Simulation summary

* calcite-type VBO3 (R-3c): r²SCAN+U with the gap of HSE06, with independent particles extinction coefficient κ of the film at a wavelength of 248 nm 0.05, film n at 248 nm 2.25
* RuCaO4 (P-1): r²SCAN with the gap of HSE06, with independent particles extinction coefficient κ of the film at a wavelength of 248 nm 0.85, film n at 248 nm 2.28